Simulation summary

1. cubic CaNaF3: RPBE volume of the unit cell 89.88 Å³, number of atoms in the cell 5